Simulation summary

Au₅Cu₄Ta (space group P4/mmm) was studied in r2SCAN, where its elastic constant (C11) equals 200 GPa, its elastic constant (C12) equals 144 GPa, its elastic constant (C13) equals 158 GPa, its elastic constant (C33) equals 176 GPa, its elastic constant (C44) equals 81.1 GPa and its elastic constant (C66) equals 50.5 GPa.
Within r²SCAN+rVV10, Cd₁₂Ba₂Li₅ (space group R-3m) is found to have a volume of 23 Å³ per atom.